DFT results

[r2SCAN+rVV10] GdBi30CrSe40S8 (P1) (remark: the magnetic order is undecided): total magnetic moment = 10.00 μB/formula unit
[HISS] Ca3VO4 (P2/c): total magnetic moment = 0.00 μB/formula unit
[r2SCANh] Sn7SiO8(SO4)8 (P-1): total magnetic moment = 0.00 μB/formula unit
[DFT (r2SCAN)] Ca2CoWO6 (Fm-3m) (remark: another spin order may be lower): total magnetic moment = 3.0 μB/formula unit
[MS1] CuPtF6 (R-3) (remark: another spin order may be lower): total magnetic moment = 1.00 μB/formula unit
[vdW-DF-cx] IrAsO4 (I41md): total magnetic moment = 0.00 μB/formula unit
[hybrid DFT (HSE06)] RbIn3S5 (P2/m): total magnetic moment = 0.00 μB/formula unit
[DFT (r2SCAN)] Cs3BaSbTe (P3m1): total magnetic moment = 0.00 μB/formula unit
[DFT (LDA)] VSn2PtSe8 (P3m1) (remark: another spin order may be lower): total magnetic moment = 1.25 μB/formula unit
[revPBE] CoNiCu (Imm2) (remark: another spin order may be lower): total magnetic moment = 2.3 μB/formula unit
[optB86b-vdW] HfVSeTe3 (Pm) (remark: another spin order may be lower): total magnetic moment = 1.29 μB/formula unit
[r2SCAN+rVV10] La6MnBr10 (P-1): total magnetic moment = 0.00 μB/formula unit
[r2SCAN+U+rVV10] Sr2MnWO6 (P21/c): total magnetic moment = 0.00 μB/formula unit
[r2SCAN+SOC] infinite-layer CaFeO2 (P4/mmm) (remark: other calculations of this phase find no net moment): total magnetic moment = 3.58 μB/formula unit
[r2SCAN+U] MoOF (Pmn21): total magnetic moment = 0.00 μB/formula unit
[DFT (r2SCAN)] CaNi4Sn2 (I4/mcm): total magnetic moment = 0.00 μB/formula unit